monoclinic Hf₂MgSrO₆ (P2₁/m, #11), ISPIN = 1
functional: r2SCAN+U
computed smallest direct band-gap energy E_g,dir: 3.95 eV

high-pressure clinoenstatite (magnesium metasilicate) (C2/c, #15), Co atom occupying a Mg lattice site (Co_Mg), Wyckoff position 4e at (0, 0.1, 0.25)
functional: r2SCAN with HSE06 band edges
trap depth E_c − E_t (2+/+): 6.59 eV
trap level E_t − E_v (+/0): 2.05 eV
trap depth E_c − E_t (+/0): 4.59 eV
trap level E_t − E_v (0/−): 5.59 eV
trap depth E_c − E_t (0/−): 1.05 eV

orthorhombic Ru₂Ni₈PrLa (C222, #21), (021) slab
functional: r2SCAN
surface energy γ: 1.89 J/m2

glassy 96.9SiO₂–3.1Al₂O₃ (mol%)
functional: r2SCAN+rVV10
remark: a learned potential made the glass
mass density: 2.229 g/cm³
Young's modulus: 72.440 GPa
mean cationic coordination number ⟨CN⟩: 4.005
average distance between bonded atoms: 1.627 Å
E_form: -2.964 eV/atom

hexagonal WY₆Te₂ (P6̄2m, #189)
functional: r2SCAN+rVV10
L* (CIELAB colour): 78
a* (CIELAB colour): -1
b* value: 12
chroma in the CIE L*a*b* colour space: 12

Ruddlesden-Popper strontium orthotitanate (I4/mmm, #139), Ti 2p3/2 core electrons
functional: HSE06
core-level-to-VBM binding energy difference: 455.27 eV

cubic thallium chloride (TlCl) (Pm3̄m, #221), geometry from r2SCAN plus rVV10 nonlocal correlation
functional: CAM-B3LYP
computed VBM–CBM gap: 5.36 eV
observed: band gap 3.25 eV (CsCl structure, 4.2 K, indirect, X6+ to R6-)

Immm CsO(010) on Pnma GeS(100)
functional: r2SCAN+rVV10
work of separation: 0.52 J/m2
shortest film–substrate distance: 2.26 Å
dipole potential step across the interface: -2.03 eV